Task: estimate the r2SCAN result for Y3Al5 [Cmcm, no. 63].
Answer: reflectance (450 nm) 48 %, reflectance (550 nm) 49 %, reflectance (633 nm) 52 % and reflectance (650 nm) 53 %